## amorphous O66.67Sn33.33, oxygen vacancy (V_O), mean over sites, Fermi level at the valence band's top, against O2 molecules
HSE06 hybrid DFT results
remark: this method failed its lab check; a learned potential made the glass; only 2 of 6 sites gave a value; the carrier often lies away from the defect
formation energy (charge -2): 9.24 eV

## Ba1 Te3 Th1 (Pnma)
r²SCANh results
calculated least direct gap: 1.47 eV
density: 6.40 g/cm³
energy above competing phases: 8 meV/atom